At the MACE-MPA-0+D3(BJ) (machine-learned potential) level, perovskite KMgF3 in Pm-3m shows a volume of the conventional unit cell (5 atoms) of 64.52 Å³.
At the LDA level, CdZnTe2 in P3m1 shows a unit cell volume of 118.3 Å³ and a number of formula units Z of 1.